FePdAu in I4mm was studied in r2SCAN, where its volume of the conventional unit cell (Z = 2) equals 90.06 Å³.
Mn2TaAs2F3 in C2 was studied in r²SCAN+rVV10, where its volume of the conventional unit cell equals 281.0 Å³ and its number of formula units Z equals 2.
Within r²SCAN0, pyrite-type SiAs2 in Pa-3 is found to have a volume of the conventional unit cell of 216.0 Å³, a number of formula units Z of 4 and a volume per atom of 18.00 Å³.
H2InCl5 in P1 was studied in PET-OMAD-S+D3(BJ) (machine-learned potential), where its volume of the conventional unit cell (Z = 1) equals 179.1 Å³.
Hg2Zn6SeSTe6 in Cm was studied in N12, where its volume of the conventional unit cell equals 896.0 Å³ and its number of atoms in the cell equals 32.
La4NSeS2 in P2/m was studied in r2SCAN, where its volume of the conventional unit cell equals 196.8 Å³ and its number of formula units Z equals 1.
Within PET-OMAD-S (machine-learned potential), HfTi2Ir9 in P-3m1 is found to have a volume of the conventional unit cell (12 atoms) of 173.0 Å³ and a volume per atom of 14.41 Å³.
MgCu2GeTe4 in I-42m was studied in PBEsol+D3(BJ), where its volume of the conventional unit cell equals 430.2 Å³, its number of atoms in the cell equals 16 and its volume per atom equals 26.89 Å³.
Within r²SCAN+rVV10, NaLaHf2O6 in R3 is found to have a volume of the conventional unit cell (hexagonal axes, 30 atoms) of 395.4 Å³ and a volume per atom of 13.18 Å³.
PtSe2 in Cmcm was studied in r2SCAN, where its volume of the conventional unit cell equals 243.0 Å³ and its number of atoms in the cell equals 12.
Zn5SeTe4 in I-4m2 was studied in r2SCAN, where its volume of the conventional unit cell (20 atoms) equals 547.0 Å³.
Within PET-OMat-S (machine-learned potential), CoPS in P213 is found to have a volume of the conventional unit cell of 158.4 Å³ and a number of formula units Z of 4.
Within HSE06, MgHf3As4 in Pm-3m is found to have a volume of the conventional unit cell (8 atoms) of 159.0 Å³.
Within r2SCAN, Ra2LaBiO6 in R-3 is found to have a volume of the conventional unit cell (hexagonal axes, 30 atoms) of 528.6 Å³.
MnCo5Ga4 in P4/mmm was studied in MACE-MPA-0 (machine-learned potential), where its volume of the conventional unit cell (10 atoms) equals 119.5 Å³.
Within r²SCAN+rVV10, V3RhH in Pm-3m is found to have a volume of the conventional unit cell (Z = 1) of 55.25 Å³.